DFT results

compound & space group & case & functional & remark & result \\
\hline
V$_3$O$_7$F(011) surface & #59 & - & r2SCAN meta-GGA & - & surface ionization energy 8.71 eV \\
AlB$_2$P$_2$As(100) surface & #119 & 3.4 Å film & r2SCAN meta-GGA & - & surface ionization energy 5.12 eV \\
MgH$_2$OCl$_2$(001) surface & #62 & 11.3 Å film & v2-sregTM & - & surface ionization energy 5.53 eV \\
SrTe$_2$(100) surface & #140 & 13.8 Å film & mBEEF & - & surface ionization energy 5.05 eV \\
suredaite (PbSnS$_3$) & - & (001) slab, terminated by S over Pb, from the bulk band edges & r2SCAN+rVV10 & - & surface ionization energy 5.62 eV \\
BaSbO$_2$Cl(010) surface & #63 & terminated by a half-occupied layer of Cl over Ba, from the bulk band edges & HSE06 hybrid DFT & - & surface ionization energy 6.35 eV \\
Sb$_2$S$_2$Te & - & two-dimensional structure, two layers, parallel, S over S & r2SCAN+rVV10 & - & ionization energy 5.97 eV \\
CuB₂C₈N₈ & - & nanosheet & DFT-LDA & - & ionization energy 9.15 eV \\
Ba$_2$CdB$_6$O$_{12}$(0001) surface & #148 & terminated by Ba over 3 O, from the bulk band edges & r2SCAN meta-GGA & - & surface ionization energy 5.54 eV \\
CaFe2O4-type SrIn$_2$O$_4$(100) surface & - & terminated by Sr over O, from the bulk band edges & HSE06 hybrid DFT & - & surface ionization energy 5.30 eV \\
Sn2HfF8 & - & neutral F vacancy (site 3 of 3) in a sheet, 33-atom cell & vdW-DF-C09 & doubtful & ionization energy 4.10 eV \\
Rb3W2Cl9 & P63/mmc & (10-10) surface, ending in half a plane of RbCl over 2 Cl, from the bulk band edges & r2SCAN+U+rVV10 & - & surface ionization energy 5.69 eV \\